DFT-r2SCAN gives pyrite-type SnO2 (Pa-3) (at 600 K) a third-order force as a percentage of the second-order force for classical thermal displacements of 18, a % of heat-carrying phonon scattering from 4ph processes of 5 and a percentage contribution of tunneling to thermal conductivity of 5.
r²SCAN+rVV10 predicts that delta-GeS2 (I41/acd) (at 300 K) has a third-order force as a percentage of the second-order force for classical thermal displacements of 16, a % of heat-carrying phonon scattering from 4ph processes of 10 and a percentage contribution of tunneling to thermal conductivity of 11.
r²SCAN+U gives Zn3CoO4 (Pmn21) (at 300 K) a third-order force as a percentage of the second-order force for classical thermal displacements of 22, a % of heat-carrying phonon scattering from 4ph processes of 15 and a percentage contribution of tunneling to thermal conductivity of 1.
DFT-r2SCAN predicts that Mn2GaCr3Se8 (R-3m) (at 600 K) has a third-order force as a percentage of the second-order force for classical thermal displacements of 25, a % of heat-carrying phonon scattering from 4ph processes of 10 and a percentage contribution of tunneling to thermal conductivity of 7.
DFT-r2SCAN gives Mg2Cr3TiS8 (R-3m) (at 300 K) a third-order force as a percentage of the second-order force for classical thermal displacements of 17, a % of heat-carrying phonon scattering from 4ph processes of 4 and a percentage contribution of tunneling to thermal conductivity of 2.
r²SCAN+U gives Ba2CaCr2O6 (I4/mmm) (at 600 K) a third-order force as a percentage of the second-order force for classical thermal displacements of 23, a % of heat-carrying phonon scattering from 4ph processes of 9 and a percentage contribution of tunneling to thermal conductivity of 14.
r²SCAN+U gives MnAlF5 (C2/c) (at 300 K) a third-order force as a percentage of the second-order force for classical thermal displacements of 17, a % of heat-carrying phonon scattering from 4ph processes of 25 and a percentage contribution of tunneling to thermal conductivity of 27.
DFT-r2SCAN gives PrZr2F11 (Ibam) (at 300 K) a third-order force as a percentage of the second-order force for classical thermal displacements of 17, a % of heat-carrying phonon scattering from 4ph processes of 27 and a percentage contribution of tunneling to thermal conductivity of 47.
r²SCAN+rVV10 gives Ba2CaTe3 (P-3m1) (at 300 K) a third-order force as a percentage of the second-order force for classical thermal displacements of 20, a % of heat-carrying phonon scattering from 4ph processes of 11 and a percentage contribution of tunneling to thermal conductivity of 3.
DFT-r2SCAN gives PdSO4 (P42/m) (at 600 K) a third-order force as a percentage of the second-order force for classical thermal displacements of 19, a % of heat-carrying phonon scattering from 4ph processes of 23 and a percentage contribution of tunneling to thermal conductivity of 5.
r²SCAN+rVV10 predicts that GaSe2 (P1) (at 600 K) has a third-order force as a percentage of the second-order force for classical thermal displacements of 26, a % of heat-carrying phonon scattering from 4ph processes of 15 and a percentage contribution of tunneling to thermal conductivity of 5.
DFT-r2SCAN predicts that BaNb7O9 (P4/mmm) (at 300 K) has a third-order force as a percentage of the second-order force for classical thermal displacements of 14, a % of heat-carrying phonon scattering from 4ph processes of 8 and a percentage contribution of tunneling to thermal conductivity of 2.
DFT-r2SCAN predicts that HfTiSi2O8 (I-4m2) (at 600 K) has a third-order force as a percentage of the second-order force for classical thermal displacements of 17, a % of heat-carrying phonon scattering from 4ph processes of 8 and a percentage contribution of tunneling to thermal conductivity of 14.
DFT-r2SCAN predicts that SiP2O7 (P21/c) (at 300 K) has a third-order force as a percentage of the second-order force for classical thermal displacements of 11, a % of heat-carrying phonon scattering from 4ph processes of 4 and a percentage contribution of tunneling to thermal conductivity of 2.
DFT-r2SCAN predicts that BaZnO2 (Cmcm) (at 600 K) has a third-order force as a percentage of the second-order force for classical thermal displacements of 30, a % of heat-carrying phonon scattering from 4ph processes of 19 and a percentage contribution of tunneling to thermal conductivity of 13.
DFT-r2SCAN gives Ba2PdZrO6 (Fm-3m) (at 600 K) a third-order force as a percentage of the second-order force for classical thermal displacements of 21, a % of heat-carrying phonon scattering from 4ph processes of 10 and a percentage contribution of tunneling to thermal conductivity of 12.
DFT-r2SCAN predicts that GdRuO4 (P-1) (at 300 K) has a third-order force as a percentage of the second-order force for classical thermal displacements of 15, a % of heat-carrying phonon scattering from 4ph processes of 8 and a percentage contribution of tunneling to thermal conductivity of 13.
DFT-r2SCAN gives Mg2SnS4 (Pnma) (at 300 K) a third-order force as a percentage of the second-order force for classical thermal displacements of 18, a % of heat-carrying phonon scattering from 4ph processes of 6 and a percentage contribution of tunneling to thermal conductivity of 11.
DFT-r2SCAN predicts that MgGa4O7 (C2/c) (at 600 K) has a third-order force as a percentage of the second-order force for classical thermal displacements of 22, a % of heat-carrying phonon scattering from 4ph processes of 24 and a percentage contribution of tunneling to thermal conductivity of 22.